Simulation summary

According to r2SCAN meta-GGA, Cr6MnV5 [Cmmm] has a site moments (Mn) of -2.91 μB.

According to r2SCAN meta-GGA, Ba2NpRhS6 [C2/m] has a site moments (Np) of 2.33 μB.

According to r2SCAN meta-GGA, Zr3RuAl3Si2 [P-62m] has a site moments (Zr) of 0.06 μB.

At the r2SCAN meta-GGA level, O4PtRh [P2/m] shows a site moments (Pt) of 0.10 μB and a site moments (Rh) of 0.38 μB.

According to r2SCAN+rVV10, CeI6Pu2 [C2/m] has a site moments (Ce) of 1.43 μB and a site moments (Pu) of 5.45 μB.

At the r2SCAN meta-GGA level, F6GaMg [Fm-3m] shows a site moments (F) of 0.16 μB.

At the r2SCAN meta-GGA level, IrMn4V5 [P4/mmm] shows a site moments (Ir) of -0.16 μB.

According to r2SCAN+U, I6In2LiPu [R3] has a site moments (Pu) of 4.93 μB.

At the r2SCAN meta-GGA level, Cs2CmF6 [P-3m1] shows a site moments (Cm) of 5.50 μB.

At the r2SCAN meta-GGA level, CaLaSi [Pnma] shows a site moments (Ca) of 0.08 μB, a site moments (La) of 0.33 μB and a site moments (Si) of -0.06 μB.

At the r2SCAN meta-GGA level, UPu4O10 [I4/m] shows a site moments (U) of 1.24 μB and a site moments (Pu) of 3.79 μB.

At the r2SCAN meta-GGA level, LiPdF6 [R-3] shows a site moments (Pd) of 0.34 μB and a site moments (F) of 0.10 μB.

At the r2SCAN+U level, Sr2NiSbO6 [I4/m] shows a site moments (Ni) of 1.15 μB.

According to r2SCAN+rVV10, Cl6NaPuSr [P-31c] has a site moments (Pu) of 4.71 μB.

According to r2SCAN+rVV10, Cs3Ni3S8Ta2 [C2] has a site moments (Ta) of -0.04 μB.

According to r2SCAN meta-GGA, Al3MnRh4 [Pmmm] has a site moments (Mn) of 3.91 μB.

At the r2SCAN meta-GGA level, Eu3GdO16P4 [Cm] shows a site moments (Gd) of 6.89 μB.

According to r2SCAN meta-GGA, GdPt2Sn [P63/mmc] has a site moments (Gd) of 7.06 μB and a site moments (Pt) of -0.03 μB.

According to r2SCAN meta-GGA, AlAuCe [Pnma] has a site moments (Ce) of 1.00 μB.

According to r2SCAN+rVV10, UBr2F2 [C2/m] has a site moments (U) of 1.73 μB.

According to r2SCAN meta-GGA, AgNi2Pd9 [P4/mmm] has a site moments (Ni) of 1.20 μB.

According to r2SCAN meta-GGA, S6Sr2TiU [C2/m] has a site moments (U) of 1.47 μB and a site moments (Ti) of 0.50 μB.

According to r2SCAN meta-GGA, La11Zn4In9 [Cmmm] has a site moments (Zn) of 0.05 μB.

According to r2SCAN+U+rVV10, NiMn3O8 [R-3m] has a site moments (Ni) of 0.23 μB and a site moments (Mn) of 2.68 μB.